Calculated properties

## Au2HfAl in Fm-3m
DFT (PBEsol) results
conventional cell volume (16 atoms): 279.8 Å³

## HoAs in Fm-3m
DFT (PBE) results
conventional cell volume (Z = 4): 194.0 Å³

## Y8PSe4S3 in R-3m
DFT (r2SCAN) results
volume of the unit cell (hexagonal axes): 1094 Å³
number of formula units Z: 3
volume per atom: 22.80 Å³

## Zr2TiSi2 in P4/mbm
PET-OMAD-S (machine-learned potential) results
volume of the conventional unit cell (10 atoms): 172.3 Å³

## Ba2YbWO6 in Fm-3m
DFT (r2SCAN) results
volume of the unit cell: 590.0 Å³
number of atoms in the cell: 40

## SrGd2Pd6P6 in Immm
PBE+U results
unit cell volume (30 atoms): 518.4 Å³
volume per atom: 17.28 Å³

## GdTe2O5Cl in I4/mmm
r2SCAN+rVV10 results
unit-cell volume (Z = 4): 511.2 Å³

## RbLiMgSe2 in I-4m2
SevenNet-0 (machine-learned potential) results
cell volume (10 atoms): 270.6 Å³

## InPS3 in Cmc21
rVV10 results
conventional cell volume (Z = 4): 434.6 Å³

## HfSnO4 in P-4m2
PET-OMat-S (machine-learned potential) results
unit cell volume: 69.93 Å³
number of formula units Z: 1

## ZnO in Immm
DFT (r2SCAN) results
volume of the unit cell (68 atoms): 763.6 Å³

## InGaSSe in R3m
PBE+D3(BJ) results
unit cell volume (hexagonal axes): 302.9 Å³
number of formula units Z: 3

## FeTlAs in P4/mmm
DFT (PBE) results
unit cell volume (12 atoms): 263.0 Å³
volume per atom: 21.92 Å³

## CsK2Li3Se3O12 in Imm2
r2SCAN+D3(BJ)-ATM results
cell volume V (42 atoms): 768.4 Å³
volume per atom: 18.29 Å³

## C15 MgZn2
rev-vdW-DF2 results
volume of the conventional unit cell: 387.5 Å³
number of atoms in the cell: 24

## Zr4IrGa in I422
r2SCAN+SOC results
cell volume: 240.6 Å³
number of atoms in the cell: 12
volume per atom: 20.05 Å³

## Pt4V2Nb2O13 in Imm2
PBE+U results
unit cell volume (Z = 2): 681.7 Å³

## Sr2Bi2ZnTi3O12 in Cmm2
DFT (r2SCAN) results
unit-cell volume (Z = 2): 534.8 Å³

## MnSn2 in I4/mcm
r2SCAN+rVV10 results
cell volume (12 atoms): 247.7 Å³

## CsIn3O5 in Pnma
DFT (r2SCAN) results
volume of the conventional unit cell: 564.8 Å³
number of formula units Z: 4

## Ta2RuRh in Fm-3m
PET-OMat-S (machine-learned potential) results
unit cell volume: 258.5 Å³
number of formula units Z: 4

## γ-Si3N4
DFT (r2SCAN) results
cell volume V: 462.1 Å³
number of formula units Z: 8
volume per atom: 8.253 Å³

## In2Li2SrP2 in R-3m
DFT (r2SCAN) results
unit-cell volume (hexagonal axes, 21 atoms): 456.9 Å³

## Zr15WO9N16 in R3
DFT (r2SCAN) results
cell volume (hexagonal axes): 1562 Å³
number of atoms in the cell: 123

## Ag2ZnSnTe4 in I-42m
r2SCAN+rVV10 results
volume of the unit cell: 506.7 Å³
number of formula units Z: 2
volume per atom: 31.67 Å³

## SmTcGe in P4/nmm
DFT (r2SCAN) results
conventional cell volume: 122.4 Å³
number of formula units Z: 2
volume per atom: 20.40 Å³

## Ba3Rh7B2 in R-3m
DFT (r2SCAN) results
unit cell volume (hexagonal axes): 628.9 Å³
number of atoms in the cell: 36

## LiYS2 in P-3m1
WC results
unit cell volume (4 atoms): 80.23 Å³

## Rb2CaSnF6 in R-3
DFT (r2SCAN) results
cell volume V (hexagonal axes, 30 atoms): 562.8 Å³

## Hf4V2O13 in C2/c
DFT (r2SCAN) results
unit cell volume: 852.0 Å³
number of formula units Z: 4

## Cs3AgMg2Cl8 in P-3m1
r2SCAN+rVV10 results
cell volume (Z = 1): 432.7 Å³
volume per atom: 30.91 Å³

## Pt4B3 in C2/m
DFT (r2SCAN) results
volume of the unit cell (Z = 2): 166.7 Å³
volume per atom: 11.91 Å³